Be2PtRu (Fm-3m, cubic)
functional: r2SCAN
net magnetization: 0.0 μ_B/atom

Li2PdPt (P-6m2, hexagonal)
functional: r²SCAN+rVV10, from the Fermi surface
average plasma frequency ωp: 6.70 eV

AlBiO3 (Cm, monoclinic)
functional: DD-r²SCANH with spin-orbit coupling
calculated band-gap energy: 3.5 eV

AgAs2CrK4 (Pmma, orthorhombic)
functional: r2SCAN
maximum on-site magnetic moment: 3.76 Bohr magnetons
magnetic polarization J: 0.00 T
energy by which FM order is favored over the best competing order: -119 meV per magnetic atom

zinc-blende aluminium arsenide (F-43m, cubic)
functional: PBEsol
arithmetic mean of the Voigt and Reuss shear moduli: 39.57 GPa
Young's modulus E in the Hill approximation: 100.4 GPa
C11: 108.1 GPa
C12: 54.36 GPa
C44: 51.31 GPa
lab value: shear modulus = 42.4 GPa, Young's modulus = 116 GPa, C11 = 120.5 GPa (cubic, 298 K), C12 = 57 GPa (zincblende, 298 K), C44 = 57.2 GPa (zinc blende, 300 K)

BaZnF4 (barium zinc fluoride) (I4_1/a, tetragonal)
functional: r2SCAN
net magnetization: 0.0 μ_B/atom

AgCuSn2 (P-3m1, trigonal)
functional: PBEsol
softest optical mode frequency at q = 0 (negative if unstable): 97.14 cm-1
ρab (phonon-limited, 300 K): 6.997 μΩ cm
ρc (phonon-limited, 300 K): 11.16 μΩ cm
λ: 0.388
300 K electron mean free path: 13.18 nm

RhSc (R-3m, rhombohedral)
functional: PBEsol
arithmetic mean of the Voigt and Reuss shear moduli: 61.79 GPa
Young's modulus E in the Hill approximation: 163.6 GPa
C11: 237.4 GPa
C12: 112.8 GPa
C13: 113.1 GPa
C33: 236.7 GPa

Br3I4Nb3Te (P3m1, trigonal)
functional: r²SCAN+rVV10
ρ_calc: 5.77 g/cm3
E_hull (compound itself excluded from the hull): -7 meV atom⁻¹
cohesive energy: 3.86 eV/atom

Ge2Hf3 (P4/mbm, tetragonal)
functional: PBE
net magnetization: 0.0 μ_B/atom

ordered Zr0.875Ti0.125O2 (P1, triclinic)
functional: r2SCAN
static εr: 29

Mn3O8Sr2 (C2/m, monoclinic)
functional: PET-OMat
MLIP-predicted thermal pressure coefficient αK_T at 300 K: 2.68 MPa/K